First-principles data

formula & symmetry & functional & average Drude plasma frequency [eV] \\
\hline
tetragonal Sc-Zr-Cd compound ScZr3Cd4 & I4/mmm & PBE, from the Fermi surface & 2.20 \\
trigonal Ac-Ir compound Ac3Ir & P-3m1 & r²SCAN, from the Fermi surface & 2.67 \\
tetragonal strontium nickel germanide (SrNi2Ge2) & I4/mmm & r²SCAN, from the Fermi surface & 5.05 \\
Chevrel-phase Mo6YS8 & - & r²SCAN, from the Fermi surface & 1.48 \\
trigonal Ta2BSe2 & P-3m1 & r²SCAN+D4, from the Fermi surface & 3.86 \\
NbRhGe & Pnma & r²SCAN, from the Fermi surface & 1.62 \\
YPtIn & P-62m & r²SCAN, from the Fermi surface & 3.87 \\
hexagonal hafnium zirconium cobalt telluride (Hf3Zr3CoTe2) & P-62m & r²SCAN+rVV10, from the Fermi surface & 3.27 \\
hexagonal barium silver indium nitride (Ba6AgInN2) & P-6m2 & r²SCAN, from the Fermi surface & 1.98 \\
tetragonal titanium oxide (Ti3O4) & I4/mmm & r²SCAN, from the Fermi surface & 6.00 \\
hexagonal yttrium ruthenium silicide (YRu3Si2) & P6/mmm & r²SCAN, from the Fermi surface & 5.46 \\